Computed values

Sr3CrTa2O9 (P-3m1) was studied in r²SCAN+U, where its energy above the convex hull equals 46 meV atom⁻¹, its total density of states (TDOS) at E_F equals 0.12 per eV per atom, its γ_band equals 4.3 mJ/(mol K²), its volumetric mass density equals 7.23 g/cm3 and its ΔE_f with SOC equals -3.204 eV atom⁻¹.